Computed values

| Compound | Symmetry | Functional | Remark | Bulk over shear modulus | Longitudinal sound speed [km/s] | Transverse sound speed [km/s] | Mean sound speed [km/s] | Debye temperature [K] | Minimum lattice thermal conductivity [W/(m K)] |
|---|---|---|---|---|---|---|---|---|---|
| RbIn3S5 | P2/m | r²SCAN+rVV10 | - | 2.18 | 3.97 | 2.12 | 2.37 | 243 | 0.54 |
| K₄CdP₂ | R-3m, #166 | r²SCAN+rVV10 | - | 2.11 | 3.70 | 1.99 | 2.23 | 202 | 0.40 |
| MnGe2O6 | C2/c | r²SCAN+U | - | 1.80 | 6.56 | 3.70 | 4.12 | 536 | 1.5 |
| ScZrNi₂Sn₂ | R3m, #160 | r2SCAN | metallic, and in good metals electrons carry most of the heat | 1.97 | 5.25 | 2.89 | 3.22 | 358 | 0.86 |
| Sr₂ZnBi₅ | I4mm, #107 | r²SCAN+rVV10 | metallic, and in good metals electrons carry most of the heat | 2.18 | 2.22 | 1.19 | 1.33 | 126 | 0.26 |
| Ag₃Bi₃InS₈ | R-3m, #166 | r2SCAN | metallic, and in good metals electrons carry most of the heat | 3.21 | 3.74 | 1.76 | 1.98 | 208 | 0.50 |
| Mg₃Al₂ | P4₁32, #213 | r2SCAN | metallic, and in good metals electrons carry most of the heat | 2.08 | 6.54 | 3.54 | 3.95 | 435 | 1.0 |
| ordered SrMg₀.₅Zn₁.₅Sn₂ | P-4m2, #115 | r2SCAN | metallic, and in good metals electrons carry most of the heat | 1.81 | 3.91 | 2.20 | 2.45 | 249 | 0.54 |